r²SCAN+rVV10 predicts that barium zinc fluoride (I4₁/a) has a theoretical density of 4.72 g/cm^3, an E_hull (compound itself excluded from the hull) of 66 meV/atom and an energy of cohesion of 4.63 eV atom⁻¹.

In the lab, MnF3 (C2/c) shows a formation enthalpy of -261 kcal/mol (298.15 K). HSE06 predicts that manganese trifluoride (C2/c) has an E_f of -2.7 eV atom⁻¹.

PET-OMAD-S (machine-learned potential) predicts that SrRu₂P₂ (I4/mmm) has an average volume per atom of 18 Å^3/atom.

r²SCAN+D3(BJ) predicts that AlB₃P₄ (Pmm2) has an average volume per atom of 18 Å^3/atom.

r²SCAN+U gives barium cobalt orthosilicate (P6₃) (remark: the magnetic order is undecided) a magnetic moment per atom of 0.0 Bohr magnetons per atom.

r²SCAN+rVV10 gives KYCdTe₃ (R3m) an E_f of -1.3 eV atom⁻¹.

r²SCAN+D3(BJ) gives TiNbCP (P4/mmm) an E_f of -0.7 eV atom⁻¹.

PBE gives LiNaClBr (R3m) (+3% biaxial strain in the (0001) plane, other dimensions held) an ε_s of 34.

r²SCAN+rVV10 predicts that Cu₂GaCrO₄ (P3̄m1) has an average volume per atom of 11 Å^3/atom.

r2SCAN predicts that LiNbO3-type zinc metatitanate (R3c) (temperature: 300) has a four-phonon scattering rate of heat-carrying phonons normalized to their total rate at 300 K (Boltzmann equation, r2SCAN functional) of 11 % and a r2SCAN BTE mean free path Λ_50 at 50% thermal conductivity accumulation at 300 K of 33.2 nm.

r²SCAN+rVV10 predicts that CsGaSbBr₇ (Cm) has an average volume per atom of 35 Å^3/atom.

PBE gives alpha-Ti (P63/mmc) (at 5 GPa) a lowest zone-centre optic mode frequency (negative when imaginary) of 128.1 1/cm.